Within r2SCAN+rVV10, OsC₃O₃I₂ (C2/m) is found to have a hole mass (at 6° from a) of 3.2 m_e, a hole mass (along b) of 10 m_e and a hole mass (at 6° from the normal to the ab plane) of 19 m_e.
Hf3InP2 (P63/mmc) was studied in r2SCAN, where its volume equals 19.7 Å³ per atom.
Within r2SCAN+U, BaCoC₂O₆ (P1̄) is found to have a distance to the next valence band of its spin of 0.27 eV.
NiAlS2 (I212121) was studied in r2SCAN+U and HSE06, where its static dielectric constant equals 7.8.
Al₂CrTi₃ (Cmmm) was studied in r2SCAN, where its shear modulus equals 67 GPa and its Young's modulus equals 173 GPa.
Nb₄RhBa₃O₁₅ (P4/mbm) (double counting: following, bands: r2scan, kelvin: 600) was studied in r2SCAN+DMFT at 600 K, where its magnetic ions' share of the states at the poorer edge of the gap by DMFT, taken as 0 if there is no gap or a wide band sets it equals 0.00 %.
C₅HN₇ (P2₁/c) was studied in HSE06, where its computed least direct gap equals 3.70 eV and its computed band gap with spin-orbit coupling equals 3.69 eV.
La4Ni3Au (Pmm2) was studied in r2SCAN, where its electrons per atom (filled shells, La 5d) equals 2.3, its band centre from the Fermi level (filled shells, La 5d) equals -1.93 eV, its electrons per atom (filled shells, La 4f) equals 0.2, its band centre from the Fermi level (filled shells, La 4f) equals -1.57 eV, its electrons per atom (filled shells, Ni 3d) equals 8.9 and its band centre from the Fermi level (filled shells, Ni 3d) equals -1.75 eV.